First-principles data

| compound | space group | system | method | calculated energy gap E_g of the underlying band structure [eV] |
|---|---|---|---|---|
| tetragonal beryllium imide | No. 129 | temperature: 300, carriers: electrons, doping: 19 | r²SCAN's bands with HSE06's correction to the gap (without spin-orbit coupling) | 4.63 |